Crystal & Symmetry & Method & Result & expt. \\
\hline
SnCu6O3 & R-3 & DFT-r2SCAN & shear elastic modulus 39 GPa; elastic modulus 107 GPa & - \\
InAu4Ca2Si3 & P-4m2 & DFT-r2SCAN & shear elastic modulus 29.1 GPa; elastic modulus 79.1 GPa; Poisson's ratio 0.36; calculated density 8.85 g/cc; B 93.3 GPa; Ranganathan–Ostoja-Starzewski anisotropy index 0.21 & - \\
rubidium iron pyrophosphate (RbFeP2O7) & P2_1/c & r2SCAN+U & shear elastic modulus 39.3 GPa; elastic modulus 96.9 GPa; Poisson's ratio 0.23; calculated density 3.47 g/cc; B 59.4 GPa; Ranganathan–Ostoja-Starzewski anisotropy index 0.35 & - \\
AgYCaTe2Se & Cmcm & r2SCAN+rVV10 & shear elastic modulus 23.8 GPa; elastic modulus 61.5 GPa; Poisson's ratio 0.29; calculated density 5.81 g/cc; B 49.0 GPa; Ranganathan–Ostoja-Starzewski anisotropy index 0.38 & - \\
Sc4As3Se & Cmmm & DFT-r2SCAN & shear elastic modulus 63 GPa; elastic modulus 154 GPa & - \\
Y5AsTe4 & I4/mmm & r2SCAN+rVV10 & shear elastic modulus 36.4 GPa; elastic modulus 92.5 GPa; Poisson's ratio 0.27; calculated density 6.09 g/cc; B 66.6 GPa; Ranganathan–Ostoja-Starzewski anisotropy index 1.2 & - \\
TlKBr4 & Pnna & r2SCAN+rVV10 & shear elastic modulus 5.8 GPa; elastic modulus 15.2 GPa; Poisson's ratio 0.32; calculated density 4.46 g/cc; B 14.0 GPa; Ranganathan–Ostoja-Starzewski anisotropy index 0.49 & - \\
Mo2Co2NaO10H3 & C2/m & r2SCAN+U & shear elastic modulus 33.4 GPa; elastic modulus 85.4 GPa; Poisson's ratio 0.28; calculated density 4.07 g/cc; B 62.9 GPa; Ranganathan–Ostoja-Starzewski anisotropy index 0.27 & - \\
ScLaGe & P4/nmm & DFT-r2SCAN & shear elastic modulus 38 GPa; elastic modulus 95 GPa & - \\
MnMg2Br6 & P-31m & r2SCAN+U+rVV10 & shear elastic modulus 12.1 GPa; elastic modulus 30.7 GPa; Poisson's ratio 0.26; calculated density 4.04 g/cc; B 18.9 GPa; Ranganathan–Ostoja-Starzewski anisotropy index 2.8 & - \\
PbCs2O2 & P-1 & r2SCAN+rVV10 & shear elastic modulus 9.8 GPa; elastic modulus 25.6 GPa; Poisson's ratio 0.31; calculated density 6.07 g/cc; B 21.4 GPa; Ranganathan–Ostoja-Starzewski anisotropy index 0.61 & - \\
ZnInAsS & R3m & r2SCAN+rVV10 & shear elastic modulus 29 GPa; elastic modulus 75 GPa & - \\
moganite-type AlPO4 & P2/c & DFT-r2SCAN & shear elastic modulus 24 GPa; elastic modulus 53 GPa & AlPO4 (berlinite, P3121): shear modulus 33 GPa (single crystal, 298 K, isotropic average) \\
InPt2SrSb & P2_1/m & DFT-r2SCAN & shear elastic modulus 21.9 GPa; elastic modulus 60.9 GPa; Poisson's ratio 0.39; calculated density 10.2 g/cc; B 94.9 GPa; Ranganathan–Ostoja-Starzewski anisotropy index 1.3 & - \\
SnInMgY & Pmmm & DFT-r2SCAN & shear elastic modulus 30.7 GPa; elastic modulus 78.3 GPa; Poisson's ratio 0.28; calculated density 5.94 g/cc; B 57.5 GPa; Ranganathan–Ostoja-Starzewski anisotropy index 0.12 & - \\
Rh2MoIn & P4/mmm & DFT-r2SCAN & shear elastic modulus 105 GPa; elastic modulus 270 GPa; Poisson's ratio 0.29; calculated density 11.2 g/cc; B 215 GPa; Ranganathan–Ostoja-Starzewski anisotropy index 0.31 & - \\
B1 lanthanum antimonide & - & DFT-r2SCAN & shear elastic modulus 33 GPa; elastic modulus 82 GPa & - \\
BaYbHf2O6 & Pmn21 & DFT-r2SCAN & shear elastic modulus 89 GPa; elastic modulus 226 GPa & - \\
ordered ZnSe0.5S0.5 & P-4m2 & DFT-r2SCAN & shear elastic modulus 33 GPa; elastic modulus 85 GPa & - \\
NiSmC2 & Amm2 & DFT-r2SCAN & shear elastic modulus 99.1 GPa; elastic modulus 247 GPa; Poisson's ratio 0.24; calculated density 7.59 g/cc; B 154 GPa; Ranganathan–Ostoja-Starzewski anisotropy index 0.32 & - \\
W3Sn2K2O12 & I2_13 & DFT-r2SCAN & shear elastic modulus 11 GPa; elastic modulus 28 GPa & - \\
TaIr3Ba4O12 & R-3m & DFT-r2SCAN & shear elastic modulus 55.8 GPa; elastic modulus 149 GPa; Poisson's ratio 0.33; calculated density 9.01 g/cc; B 146 GPa; Ranganathan–Ostoja-Starzewski anisotropy index 0.57 & - \\
ZrBa2Te2S2 & I4/mmm & r2SCAN+rVV10 & shear elastic modulus 27.1 GPa; elastic modulus 68.9 GPa; Poisson's ratio 0.27; calculated density 5.18 g/cc; B 49.8 GPa; Ranganathan–Ostoja-Starzewski anisotropy index 1.2 & - \\
ZrSnP2O8 & C2/m & DFT-r2SCAN & shear elastic modulus 37.5 GPa; elastic modulus 94.2 GPa; Poisson's ratio 0.26; calculated density 3.95 g/cc; B 53.2 GPa; Ranganathan–Ostoja-Starzewski anisotropy index 1.3 & - \\